Computed values

crystal & space group & theory & formation enthalpy [eV/atom] \\
\hline
Mg10Ag12CdPb & C2/m & HSE06 & -0.20 \\
LaMg$_{3}$Ga$_{2}$ & Immm & r²SCAN & -0.36 \\
Sc$_{6}$ZnSe$_{5}$ & C2/m & PET-OMat-S (machine-learned potential) & -1.38 \\
CsV$_{3}$O$_{6}$(SeO$_{3}$)$_{2}$ & P6$_{3}$ & r²SCAN & -1.96 \\